{"formula": "hexagonal ScRuSi", "case": "(10-10) surface, terminated by Sc over Si", "xc": "DFT (r2SCAN)", "scalar surface stress ½ Tr f (positive if tensile) [N/m]": 3.0}
{"formula": "orthorhombic ordered Hg0.25Zn0.75Te", "sg": "Pmn2_1, #31", "case": "(110) surface, terminated by HgTe over ZnTe", "xc": "r2SCAN+rVV10", "scalar surface stress ½ Tr f (positive if tensile) [N/m]": 0.1}
{"formula": "monoclinic Y2Mn2B2C", "sg": "C2/m, #12", "case": "(001) surface, terminated by Y over B", "xc": "DFT (r2SCAN)", "scalar surface stress ½ Tr f (positive if tensile) [N/m]": 0.8}
{"formula": "monoclinic Dy2Al3Si2", "sg": "C2/m, #12", "case": "(11-2) surface, terminated by Si over Dy2Al3", "xc": "DFT (r2SCAN)", "scalar surface stress ½ Tr f (positive if tensile) [N/m]": 0.8}
{"formula": "Ag2SiS3", "sg": "Cc", "case": "(010) surface, ending in S over SiS", "xc": "DFT (r2SCAN)", "scalar surface stress ½ Tr f (positive if tensile) [N/m]": 0.7}
{"formula": "α-ThSi2-type LaSi2", "case": "(001) surface, terminated by Si over La", "xc": "DFT (r2SCAN)", "scalar surface stress ½ Tr f (positive if tensile) [N/m]": 2.3}
{"formula": "Sn2Te5", "sg": "C2/m", "case": "(100) surface, ending in SnTe over Te", "xc": "r2SCAN+rVV10", "scalar surface stress ½ Tr f (positive if tensile) [N/m]": -0.1}
{"formula": "L12 Pt3Sn", "sg": "Pm-3m, #221", "case": "(100) surface, terminated by half a plane of PtSn over 2 Pt", "xc": "DFT (r2SCAN)", "scalar surface stress ½ Tr f (positive if tensile) [N/m]": 1.5}
{"formula": "rhombohedral Ge2Se3", "sg": "R-3m, #166", "case": "(01-111) surface, terminated by Se over Ge", "xc": "r2SCAN+rVV10", "scalar surface stress ½ Tr f (positive if tensile) [N/m]": 0.7}
{"formula": "Ti3P-type Nb3Si", "sg": "P42/n", "case": "(001) surface, ending in Nb (out of NbSi) over Si (out of NbSi) and Nb", "xc": "DFT (r2SCAN)", "scalar surface stress ½ Tr f (positive if tensile) [N/m]": 2.6}
{"formula": "orthorhombic BaY4S6", "sg": "Cmcm, #63", "case": "(130) surface, terminated by Ba (out of BaS) over S (out of BaS) and 2 S", "xc": "DFT (r2SCAN)", "scalar surface stress ½ Tr f (positive if tensile) [N/m]": 1.2}
{"formula": "tetragonal Ti5GaSb2", "sg": "I4/mcm, #140", "case": "(101) surface, terminated by Ti over Sb", "xc": "DFT (r2SCAN)", "scalar surface stress ½ Tr f (positive if tensile) [N/m]": 1.6}
{"formula": "monoclinic Ca2NiZn", "sg": "P2_1/m, #11", "case": "(10-1) surface, terminated by 2 Ca over Zn", "xc": "DFT (r2SCAN)", "scalar surface stress ½ Tr f (positive if tensile) [N/m]": 0.5}
{"formula": "Mn3WO6", "sg": "R-3", "case": "(01-12) surface, ending in MnO2 over Mn", "xc": "r2SCAN+U", "scalar surface stress ½ Tr f (positive if tensile) [N/m]": -0.8}
{"formula": "tetragonal SrPt2Sb2", "sg": "P4/nmm, #129", "case": "(101) surface, terminated by half a plane of Sr over half a plane of Sr and PtSb", "xc": "DFT (r2SCAN)", "scalar surface stress ½ Tr f (positive if tensile) [N/m]": 1.1}
{"formula": "monoclinic Y5BiTe5", "sg": "C2/m, #12", "case": "(001) surface, terminated by half a plane of Te over YTe", "xc": "r2SCAN+rVV10", "scalar surface stress ½ Tr f (positive if tensile) [N/m]": 0.4}
{"formula": "YRhGa", "sg": "Pnma", "case": "(100) surface, ending in Y over Ga", "xc": "DFT (r2SCAN)", "scalar surface stress ½ Tr f (positive if tensile) [N/m]": 1.8}
{"formula": "HgCd4Te5", "sg": "R3m", "case": "(11-20) surface, ending in HgCd4Te5 over HgCd4Te5", "xc": "r2SCAN+rVV10", "scalar surface stress ½ Tr f (positive if tensile) [N/m]": 0.3}
{"formula": "hexagonal CaAuP", "sg": "P6_3/mmc, #194", "case": "(10-12) surface, terminated by AuP over 2 Ca", "xc": "DFT (r2SCAN)", "scalar surface stress ½ Tr f (positive if tensile) [N/m]": -0.1}
{"formula": "orthorhombic SmPdSn", "sg": "Pnma, #62", "case": "(001) surface, terminated by PdSn over Sm", "xc": "DFT (r2SCAN)", "scalar surface stress ½ Tr f (positive if tensile) [N/m]": 1.4}
{"formula": "orthorhombic La3Ni4Si4", "sg": "Immm, #71", "case": "(100) surface, terminated by La3Ni4Si4 over La3Ni4Si4", "xc": "DFT (r2SCAN)", "scalar surface stress ½ Tr f (positive if tensile) [N/m]": 1.2}
{"formula": "cubic AuBe", "sg": "P2_13, #198", "case": "(110) surface, terminated by Be over AuBe", "xc": "DFT (r2SCAN)", "scalar surface stress ½ Tr f (positive if tensile) [N/m]": 0.1}
{"formula": "SmAu2Al2", "sg": "P4/nmm", "case": "(100) surface, ending in SmAu2Al2 over SmAu2Al2", "xc": "DFT (r2SCAN)", "scalar surface stress ½ Tr f (positive if tensile) [N/m]": 1.6}